Computed values

## triclinic C12H10CuIN6 [P-1, No. 2]
r²SCAN+rVV10 results
effective mass of electrons: 3.60 m₀

## CaSnZn2O4 [Pmm2]
WC results
effective mass of electrons: 0.57 m₀

## monoclinic MgZnCdSSe2 [Cc, No. 9]
SOGGA11 results
effective mass of electrons: 0.21 m₀

## hexagonal CaAs [P-62m, No. 189]
HSE06 + SOC results
effective mass of electrons: 0.19 m₀

## triclinic C16H15N2O3P [P-1, No. 2]
r²SCAN+rVV10 results
effective mass of electrons: 7.20 m₀

## Ca2Ag3F7 [Cmc21]
r2SCAN results
effective mass of electrons: 0.71 m₀

## triclinic C11H15ClN2O3S [P-1, No. 2]
r²SCAN+rVV10 results
effective mass of electrons: 5.20 m₀

## monoclinic Cs2KCr3Te6 [C2/m, No. 12]
r²SCAN+rVV10 results
remark: doubtful
effective mass of electrons: 0.31 m₀

## BaIn2O4 [R-3m]
rev-vdW-DF2 results
effective mass of electrons: 0.37 m₀

## orthorhombic Cs2Sn2ICl5 [Amm2, No. 38]
r²SCAN+rVV10 results
effective mass of electrons: 0.26 m₀

## orthorhombic Pb2TaNbO7 [Amm2, No. 38]
r2SCAN results
effective mass of electrons: 1.07 m₀

## orthorhombic C5H5BrClN [Pca21, No. 29]
LDA results
effective mass of electrons: 3.42 m₀